Calculated properties

The (101) surface plane of FePtAl2 intermetallic (space group P4/mmm) was studied in DFT (r2SCAN), where its work function equals 4.5 eV.
The (100) surface of Ti4C3N (space group Pm-3m) (ending in Ti2CN over Ti2C2) was studied in DFT (r2SCAN), where its work function equals 3.6 eV.
The (100) surface plane of Mg2Ir6B (magnesium iridium boride) (space group Fm-3m) was studied in DFT (r2SCAN), where its work function equals 4.0 eV.
The (001) surface plane of HfAu4Zn intermetallic (space group C2/m) (Zn termination above Au) was studied in DFT (r2SCAN), where its work function equals 4.0 eV.